rhombohedral Cd7S2Se5 in R3m
functional: Stillinger-Weber (force field)
conventional cell volume (hexagonal axes): 1128 Å³
number of formula units Z: 3

monoclinic HgPb2Br4 in C2/m
functional: rev-vdW-DF2
unit cell volume (14 atoms): 546.0 Å³

Al4P3As in P-4m2
functional: AM05
unit cell volume (8 atoms): 170.7 Å³

triclinic KNa(HNO3)4(NO3)2 in P1
functional: r2SCAN+rVV10
volume of the conventional unit cell: 339.9 Å³
number of formula units Z: 1
volume per atom: 11.33 Å³